| Compound | Theory | Result |
|---|---|---|
| fluorite-type PtIn<sub>2</sub>(111) on GaSe(0001) (P6<sub>3</sub>/mmc) | r2SCAN+rVV10 | shortest distance across 3.12 Å; interface dipole 0.06 eV |
| cubic AlP(100) on cubic ZnS(100), fit 2 | r2SCAN+rVV10 | shortest distance across 2.30 Å |
| fcc Pt(111) on monoclinic Ba<sub>2</sub>Bi<sub>2</sub>O<sub>5</sub>(100) | r2SCAN+rVV10 | shortest distance across 1.98 Å; interface dipole 1.86 eV |
| cubic Si(111) on A-type Nd<sub>2</sub>O<sub>3</sub>(0001) | r2SCAN+rVV10 | shortest distance across 1.70 Å |
| monoclinic Pt<sub>3</sub>Si(10-1) on monoclinic La<sub>2</sub>Si<sub>2</sub>O<sub>7</sub>(011) | r2SCAN+rVV10 | shortest distance across 1.66 Å; interface dipole 2.64 eV |
| marcasite-type NiSb<sub>2</sub>(010) on hexagonal WS<sub>2</sub>(0001) | r2SCAN+rVV10 | shortest distance across 3.13 Å; interface dipole -0.07 eV |
| hexagonal VB<sub>2</sub>(10-12) on cubic GaSb(110) | r2SCAN+rVV10 | shortest distance across 2.15 Å; interface dipole -0.508 eV |
| C15 YNi<sub>2</sub>(111) on hexagonal BaAgSb(0001) | r2SCAN+rVV10 | shortest distance across 2.58 Å; interface dipole 2.41 eV |
| P63/mmc Zr(0001) on Cmm2 V2MoO8(010) | r2SCAN+rVV10 | shortest distance across 2.11 Å; interface dipole -2.27 eV |
| hcp Tl(0001) on rhombohedral MoS<sub>2</sub>(0001) | r2SCAN+rVV10 | shortest distance across 3.14 Å; interface dipole -1.08 eV |
| cubic ScPd<sub>3</sub>(111) on β-TeO<sub>3</sub>(0001) | r2SCAN+rVV10 | shortest distance across 1.96 Å; interface dipole -3.80 eV |
| TaN(10-10) (P-6m2) on orthorhombic BaTiO<sub>3</sub>(100) | r2SCAN+rVV10 | shortest distance across 2.01 Å; interface dipole 0.793 eV |
| A15 Cr<sub>3</sub>Si(111) on trigonal ZrS<sub>2</sub>(0001) | r2SCAN+rVV10 | shortest distance across 2.25 Å; interface dipole -1.25 eV |
| body-centered tetragonal In(101) on tetragonal Dy<sub>2</sub>O<sub>2</sub>Te(101) | r2SCAN+rVV10 | shortest distance across 2.39 Å; interface dipole 1.63 eV |
| trigonal SiTe<sub>2</sub>(0001) on cubic C(111) | r2SCAN+rVV10 | shortest distance across 2.22 Å |
| P63/mmc Mo2GaC(0001) on I41/a CaMoO4(101) | r2SCAN+rVV10 | shortest distance across 2.01 Å; interface dipole 2.08 eV |
| trigonal GeO<sub>2</sub>(10-10) on rhombohedral CaPtF<sub>6</sub>(01-12) | r2SCAN+rVV10 | shortest distance across 1.87 Å |
| hexagonal Ho(10-10) on tetragonal BaHfN<sub>2</sub>(001) | r2SCAN+rVV10 | shortest distance across 2.23 Å; interface dipole 3.08 eV |
| I4/mmm Pt2Si(100) on I-42m Cu2CdSnTe4(103) | r2SCAN+rVV10 | shortest distance across 2.42 Å; interface dipole 0.633 eV |
| hexagonal WC(10-10) on hexagonal BeO(11-20) | r2SCAN+rVV10 | shortest distance across 1.58 Å; interface dipole 1.58 eV |
| cubic NiAl(111) on monoclinic Y<sub>2</sub>SiO<sub>5</sub>(10-1) | r2SCAN+rVV10 | shortest distance across 1.81 Å; interface dipole 0.843 eV |
| orthorhombic ScGe<sub>2</sub>(021) on cubic CaS(100) | r2SCAN+rVV10 | shortest distance across 2.62 Å; interface dipole 1.03 eV |
| bcc Mo(100) on tetragonal MnF<sub>2</sub>(100) | r2SCAN+rVV10 | shortest distance across 2.06 Å; interface dipole -1.55 eV |
| hexagonal Ta<sub>2</sub>AlC(0001) on cubic SrZrO<sub>3</sub>(110) | r2SCAN+rVV10 | shortest distance across 2.12 Å; interface dipole 2.50 eV |
| orthorhombic Mo<sub>2</sub>C(010) on hexagonal AlN(10-10) | r2SCAN+rVV10 | shortest distance across 1.96 Å; interface dipole 0.770 eV |
| cubic HfN(100) on zircon-type HfSiO<sub>4</sub>(110) | r2SCAN+rVV10 | shortest distance across 2.13 Å; interface dipole -1.22 eV |
| tetragonal Sn(110) on orthorhombic GeSe(100) | r2SCAN+rVV10 | shortest distance across 3.05 Å; interface dipole 0.05 eV |
| R-3m PtCoO2(01-12) on Pmn21 AgCu2PS4(110) | r2SCAN+rVV10 | shortest distance across 2.16 Å; interface dipole 0.21 eV |
| fcc Ni(100) on tetragonal BaSrTi<sub>2</sub>O<sub>6</sub>(110) [perovskite (100)] | r2SCAN+rVV10 | shortest distance across 1.93 Å; interface dipole 0.739 eV |
| fluorite-type PrH<sub>2</sub>(110) on tetragonal AuI(001) | r2SCAN+rVV10 | shortest distance across 2.92 Å; interface dipole -3.19 eV |
| R-3m Ti8C5(01-12) on Fm-3m MgO(100) | r2SCAN+rVV10 | shortest distance across 2.12 Å; interface dipole 2.18 eV |
| tetragonal Hf<sub>5</sub>Te<sub>4</sub>(110) on hexagonal ZnO(11-20) | r2SCAN+rVV10 | shortest distance across 1.95 Å; interface dipole -0.98 eV |